sillenite-type Bi₁₂GeO₂₀, vanadium-on-germanium substitution by r2SCAN with HSE06 band edges (remark: further charges may be stable) => zero-phonon transition energy for hole capture by the q = 0 defect 3.03 eV, lattice relaxation energy for hole capture by the 0 charge state 0.80 eV, mean phonon energy of the q → q + 1 hole-capture transition with q = 0 75 meV, lower bound on the electron–phonon coupling strength (Huang–Rhys S) for hole capture at defect charge 0 10.7, classical barrier ΔE_b for non-radiative hole capture in the 0 charge state 1.55 eV, emission peak energy for radiative hole capture in charge state 0 2.23 eV